Simulation summary

r2SCAN run on orthorhombic Y5RhGa2 [Pbam] finished: calculated band gap = 0.0 eV
HSE06 run on rhombohedral barium fluorotitanate (BaTiF6) [R-3m] finished: calculated band gap = 6.8 eV
HSE06 run on rhombohedral zirconium(I) bromide (ZrBr) [R-3m] finished: calculated band gap = 0.0 eV
r2SCAN run on tetragonal lithium aluminium chloride (LiAlCl4) [I-4] finished: calculated band gap = 6.4 eV